First-principles data

At the Boltzmann equation in PET-MAD, on a structure that the potential relaxed and DFT didn't level, GeIrS (P2_1/c) (temperature: 300, grain: 20) shows a mean lattice thermal conductivity at 300 K by the Boltzmann equation in a learned potential of 19.71 W/(m K), a lattice thermal conductivity in its best direction at 300 K by the Boltzmann equation in a learned potential of 21.37 W/(m K), a lattice thermal conductivity in its worst direction at 300 K by the Boltzmann equation in a learned potential of 17.52 W/(m K), a ratio of the best direction's lattice thermal conductivity to the worst's at 300 K by the Boltzmann equation in a learned potential of 1.22, a mean lattice thermal conductivity with one isotope of each element at 300 K by the Boltzmann equation in a learned potential of 20.10 W/(m K) and a mean width of the phonons, as a share of their frequency, at 300 K by the Boltzmann equation in a learned potential of 0.65 %.
At the Boltzmann equation in PET-MAD, on a structure that the potential relaxed and DFT didn't level, Hg3TeO6 (R-3) (temperature: 300) shows a mean lattice thermal conductivity at 300 K by the Boltzmann equation in a learned potential of 1.61 W/(m K), a lattice thermal conductivity in its best direction at 300 K by the Boltzmann equation in a learned potential of 1.93 W/(m K), a lattice thermal conductivity in its worst direction at 300 K by the Boltzmann equation in a learned potential of 0.98 W/(m K), a ratio of the best direction's lattice thermal conductivity to the worst's at 300 K by the Boltzmann equation in a learned potential of 1.97, a mean lattice thermal conductivity with one isotope of each element at 300 K by the Boltzmann equation in a learned potential of 1.62 W/(m K) and a mean width of the phonons, as a share of their frequency, at 300 K by the Boltzmann equation in a learned potential of 1.82 %.
According to Boltzmann equation in PET-MAD, on a structure that the potential relaxed and DFT didn't, Be4ZnTe5 (I-4m2) (temperature: 300) has a mean lattice thermal conductivity at 300 K by the Boltzmann equation in a learned potential of 27.15 W/(m K), a lattice thermal conductivity in its best direction at 300 K by the Boltzmann equation in a learned potential of 31.93 W/(m K), a lattice thermal conductivity in its worst direction at 300 K by the Boltzmann equation in a learned potential of 17.59 W/(m K), a ratio of the best direction's lattice thermal conductivity to the worst's at 300 K by the Boltzmann equation in a learned potential of 1.82, a mean lattice thermal conductivity with one isotope of each element at 300 K by the Boltzmann equation in a learned potential of 32.35 W/(m K) and a mean width of the phonons, as a share of their frequency, at 300 K by the Boltzmann equation in a learned potential of 0.50 %.
At the Boltzmann equation in PET-MAD, on a structure that the potential relaxed and DFT didn't level, Sn5SeS4 (Ama2) (temperature: 300) shows a mean lattice thermal conductivity at 300 K by the Boltzmann equation in a learned potential of 1.55 W/(m K), a lattice thermal conductivity in its best direction at 300 K by the Boltzmann equation in a learned potential of 2.24 W/(m K), a lattice thermal conductivity in its worst direction at 300 K by the Boltzmann equation in a learned potential of 0.64 W/(m K), a ratio of the best direction's lattice thermal conductivity to the worst's at 300 K by the Boltzmann equation in a learned potential of 3.52, a mean lattice thermal conductivity with one isotope of each element at 300 K by the Boltzmann equation in a learned potential of 1.56 W/(m K) and a mean width of the phonons, as a share of their frequency, at 300 K by the Boltzmann equation in a learned potential of 3.34 %.